* COS (R3m, no. 160), at 3 GPa: PET-OMat-S+D3(BJ) (machine-learned potential) lowest optical phonon frequency at Γ (imaginary shown as negative) 156.5 cm-1
* ZrRhPdAg (Pmmm): PET-OMat-S (machine-learned potential) lowest optical phonon frequency at Γ (imaginary shown as negative) 120.4 cm-1
* Sr2PdH4 (I4/mmm): DFT-PBEsol lowest optical phonon frequency at Γ (imaginary shown as negative) 93.02 cm-1
* SrCaS₄ (P2/c, no. 13): HSEsol lowest optical phonon frequency at Γ (imaginary shown as negative) 56.44 cm-1
* Li₂PdBr₆ (R3̄, no. 148): PET-OMat-S+D3(BJ) (machine-learned potential) lowest optical phonon frequency at Γ (imaginary shown as negative) 73.02 cm-1
* B20 CoSi (P2₁3, no. 198), -1.5% uniaxial strain along [111]: DFT (r2SCAN) lowest optical phonon frequency at Γ (imaginary shown as negative) 208.6 cm-1
* Sr₃Ga₂SnPb (Imm2, no. 44), on the lattice of Sr3Ga2SnGe: PET-OMAD-S (machine-learned potential) lowest optical phonon frequency at Γ (imaginary shown as negative) 30.46 cm-1
* RhAl₃S₆ (R3̄, no. 148): DFT (LDA) lowest optical phonon frequency at Γ (imaginary shown as negative) 144.4 cm-1
* KBe₄As₃ (P4/mmm, no. 123): MACE-MPA-0+D3(BJ) (machine-learned potential) lowest optical phonon frequency at Γ (imaginary shown as negative) 61.43 cm-1
* Lu₃FeSb (Pm3̄m, no. 221): DFT (LDA) lowest optical phonon frequency at Γ (imaginary shown as negative) 48.57 cm-1
* CdBe₃S₄ (R3m, no. 160), at 0.5 GPa: SevenNet-0 (machine-learned potential) lowest optical phonon frequency at Γ (imaginary shown as negative) 55.10 cm-1
* AlSbO₄ (P3₁21, no. 152): DFT-PBEsol lowest optical phonon frequency at Γ (imaginary shown as negative) 28.94 cm-1, average ε∞ 3.036, zero-frequency electronic refractive index (directional average) 1.742, Δn (ne − no) 0.022
* BaCaMg (I4mm), +2% biaxial strain in the (110) plane, other dimensions held: PET-OMat-S (machine-learned potential) lowest optical phonon frequency at Γ (imaginary shown as negative) 81.00 cm-1
* InGa₃P₃As (Amm2, no. 38), -1% uniaxial strain along [001]: DFT (r2SCAN) lowest optical phonon frequency at Γ (imaginary shown as negative) 62.03 cm-1
* L12 TiPd₃: EAM (force field) lowest optical phonon frequency at Γ (imaginary shown as negative) 121.6 cm-1
* MgCd2HgS4 (I-42m), -1% biaxial strain in the (001) plane: DFT-PBEsol lowest optical phonon frequency at Γ (imaginary shown as negative) 41.03 cm-1